Simulation summary

Task: estimate the DFT (PBE) result for MgTiB2H2 (R3m).
Answer: unit cell volume (hexagonal axes) 150.7 Å³ and number of atoms in the cell 18

Task: estimate the DFT (PBEsol) result for Cu2Ga2STe3 (C2).
Answer: unit cell volume (16 atoms) 390.1 Å³ and volume per atom 24.38 Å³

Task: estimate the rev-vdW-DF2 result for Nb2S (P4/nmm).
Answer: unit cell volume 103.5 Å³ and number of atoms in the cell 6

Task: estimate the hybrid DFT (HSE06) result for Cs2BaZn2Se3S (Cm).
Answer: unit cell volume 601.8 Å³, number of atoms in the cell 18 and volume per atom 33.44 Å³

Task: estimate the r2SCAN+D3(BJ) result for Al3GaGe4Se4 (Pm).
Answer: unit cell volume 289.4 Å³, number of atoms in the cell 12 and volume per atom 24.12 Å³

Task: estimate the PET-OMat-S+D3(BJ) (machine-learned potential) result for Ga2SeS (P2/m).
Answer: unit cell volume 184.7 Å³ and number of formula units Z 2

Q: What does mBEEF give for In3AlO (Pm-3m)?
A: The unit cell volume (Z = 1) is 105.7 Å³.

Q: What does DFT (r2SCAN) give for KNi2Te3 (R-3m)?
A: The unit cell volume (hexagonal axes) is 997.9 Å³, the number of formula units Z is 6 and the volume per atom is 27.72 Å³.

Q: What does DFT (PBEsol) give for ZrSe2 (P42/nmc)?
A: The unit cell volume is 139.1 Å³ and the number of formula units Z is 2.

Q: What does DFT (r2SCAN) give for CaRu2As2 (I4/mmm)?
A: The unit cell volume (10 atoms) is 181.0 Å³.

Q: What does SevenNet-l3i5 (machine-learned potential) give for LiPd2In (Fm-3m)?
A: The unit cell volume (Z = 4) is 257.1 Å³.

Task: estimate the BEEF-vdW result for Pd2Ni4AgAuSn4 (Immm).
Answer: unit cell volume (24 atoms) 451.7 Å³

Q: What does hybrid DFT (HSE06) give for FeCrO3 (R3c)?
A: The unit cell volume (hexagonal axes) is 294.6 Å³ and the number of atoms in the cell is 30.

Task: estimate the r2SCAN+rVV10 result for phosphorus nitride imide (R3).
Answer: unit cell volume (hexagonal axes) 360.4 Å³ and number of atoms in the cell 36

Q: What does r2SCAN+rVV10 give for Zn4TeS3 (Pmn21)?
A: The unit cell volume (16 atoms) is 341.1 Å³.

Q: What does DFT (PBE) give for In3Cu5O4 (P2)?
A: The unit cell volume (Z = 1) is 208.0 Å³.

Task: estimate the DFT (PBE) result for GaAlCO (P3m1).
Answer: unit cell volume (Z = 1) 50.03 Å³

Task: estimate the DFT (r2SCAN) result for Sc2CuAuSi2 (P3m1).
Answer: unit cell volume (Z = 1) 100.1 Å³

Task: estimate the DFT (PBEsol) result for Hg2SeTe (P-4m2).
Answer: unit cell volume (4 atoms) 127.0 Å³

Task: estimate the r2SCAN+rVV10 result for Cs2Mg2(NH2)Cl5 (Amm2).
Answer: unit cell volume 537.1 Å³, number of formula units Z 2 and volume per atom 22.38 Å³

Task: estimate the MACE-MPA-0 (machine-learned potential) result for HfNi4 (I4/m).
Answer: unit cell volume 125.9 Å³ and number of formula units Z 2

Q: What does SevenNet-l3i5 (machine-learned potential) give for TaNbS5 (Amm2) (remark: doubtful: it relaxed to a cell whose proportions differ from the given one's by over 8%)?
A: The unit cell volume is 354.8 Å³ and the number of atoms in the cell is 14.

Q: What does DFT (r2SCAN) give for Mg4Zr4CuPd7 (Cm)?
A: The unit cell volume (32 atoms) is 567.1 Å³.

Q: What does revPBE give for Sn2CGe (P-4m2)?
A: The unit cell volume (Z = 1) is 91.84 Å³ and the volume per atom is 22.96 Å³.